First-principles data

| Formula | Space group | Case | Functional | Remark | Result |
|---|---|---|---|---|---|
| V6AgSe8 (vanadium silver selenide) | R-3, rhombohedral | - | DFT-LDA | - | electronic DOS in a window of about ±0.4 eV centered on the Fermi energy 0.789 states/eV per atom |
| PtAu3 | Pmm2 | Ni substituting for Au (site 1 of 3), 1 in 24 | DFT (PBEsol) | - | electronic DOS in a window of about ±0.4 eV centered on the Fermi energy 0.569 states/eV per atom |
| Mg2Pd3Au3 | Pmm2 | 1 + 1 superlattice | r2SCAN meta-GGA | - | electronic DOS in a window of about ±0.4 eV centered on the Fermi energy 0.331 states/eV per atom |
| PdZn7 | Fm-3m | Mg substituting for Zn (next to 12 Zn), 1 in 28 | AM05 | - | electronic DOS in a window of about ±0.4 eV centered on the Fermi energy 0.248 states/eV per atom |
| MnRh2WO8 (manganese rhodium tungsten oxide) | Cmmm, orthorhombic | - | DFT-LDA | - | electronic DOS in a window of about ±0.4 eV centered on the Fermi energy 0.489 states/eV per atom; spin polarisation near the Fermi level 7.63 %; maximum local spin moment 2.378 μB |
| Hf-Zr-Zn compound HfZr2Zn3 | I4/mmm, tetragonal | - | optPBE-vdW | doubtful: the average over energy may be far from the value at the Fermi level itself, and can even change the other way | electronic DOS in a window of about ±0.4 eV centered on the Fermi energy 0.502 states/eV per atom |
| MgTi4O8 (magnesium titanium oxide) | I-4m2, tetragonal | neutral vacant O site (3-fold site), periodic cell with 26 atoms | vdW-DF2 | doubtful: the average over energy may be far from the value at the Fermi level itself, and can even change the other way | electronic DOS in a window of about ±0.4 eV centered on the Fermi energy 0.430 states/eV per atom |
| ordered NbPd2In0.5Ga0.5 | Pmmm, orthorhombic | Li substituting for Pd, 1 of 16 replaced | HSE12s | - | electronic DOS in a window of about ±0.4 eV centered on the Fermi energy 0.523 states/eV per atom |